Computed values

According to r2SCAN+rVV10, an I4/mmm Mn2Au (110)/I4_1md NbAs (001) stack, coincidence cell 2 has a minimum interfacial distance of 2.69 Å.

At the r2SCAN+rVV10 level, a Pm-3m KZnF3 (100)/Fd-3m Ge (100) stack shows a minimum interfacial distance of 2.24 Å and an interfacial dipole energy of -0.373 eV.

According to r2SCAN+rVV10, a P6_3/mcm Ti5Si3 (10-10)/I4_1md NbAs (001) stack has a minimum interfacial distance of 2.60 Å.

According to r2SCAN+rVV10, I-4 Ni3P(110) on R-3m Bi2Te2Se(0001) has a minimum interfacial distance of 2.53 Å.

At the r2SCAN+rVV10 level, C2/c Pd5B2(201) on P-3m1 BaMg2Bi2(10-11) shows a minimum interfacial distance of 2.54 Å.

At the r2SCAN+rVV10 level, a P4mm BaTiO3 (110)/F-43m SiGe (110) stack shows a minimum interfacial distance of 1.69 Å.

At the r2SCAN+rVV10 level, a Pm-3m SrTiO3 (100)/Fd-3m Ge (100) stack shows a minimum interfacial distance of 1.99 Å and an interfacial dipole energy of -0.670 eV.

According to r2SCAN+rVV10, an I4/mcm Co2B (101)/Fm-3m CaS (100) stack has a minimum interfacial distance of 2.27 Å and an interfacial dipole energy of 1.25 eV.